Computed values

| Crystal | Symmetry | Functional | Result |
|---|---|---|---|
| GdCrI6 | C2 | r2SCAN+U+rVV10 | unit cell volume 623.5 Å³; number of atoms in the cell 16; volume per atom 38.97 Å³ |
| BiMg2AlO6 | R3 | DFT-r2SCAN | unit-cell volume (hexagonal axes, 30 atoms) 317.7 Å³ |